| compound | space group | method | result |
|---|---|---|---|
| Sn3Rh3Zr3Li2Na | #44 | PET-MAD-S 1.6+D3(BJ) (machine-learned potential) | conventional cell volume 407.4 Å³; number of formula units Z 2 |
| Ir3La5 | #166 | r2SCAN meta-GGA | volume of the unit cell (hexagonal axes, Z = 3) 739.0 Å³ |
| defect stannite In2ZnSe4 | #121 | r²SCAN+rVV10 | volume of the unit cell (Z = 2) 376.7 Å³ |
| In2ZnS4 | #160 | r²SCAN+rVV10 | unit cell volume (hexagonal axes, 42 atoms) 953.4 Å³ |
| RuNi8Te8 | #225 | r2SCAN meta-GGA | unit cell volume 1376 Å³; number of atoms in the cell 68 |
| Al2O2Te | #65 | r2SCAN meta-GGA | cell volume 248.4 Å³; number of formula units Z 2; volume per atom 24.84 Å³ |
| Mo2W3Si10 | #12 | SevenNet-0 (machine-learned potential) | conventional cell volume 410.4 Å³; number of formula units Z 2 |
| pharmacolite (CaHAsO4·2H2O) | - | r²SCAN+rVV10 | unit cell volume 505.4 Å³; number of formula units Z 4; volume per atom 9.720 Å³ |
| PdMo2Ru | #123 | DFT (PBE) | unit cell volume (4 atoms) 62.32 Å³; volume per atom 15.58 Å³ |
| MnCaO3 | #62 | DFT-LDA | cell volume 194.6 Å³; number of atoms in the cell 20; volume per atom 9.730 Å³ |
| RuWV6 | #123 | SevenNet-0 (machine-learned potential) | cell volume 110.2 Å³; number of formula units Z 1; volume per atom 13.78 Å³ |
| InBr3 | #176 | r2SCAN meta-GGA | volume of the conventional unit cell 288.2 Å³; number of formula units Z 2 |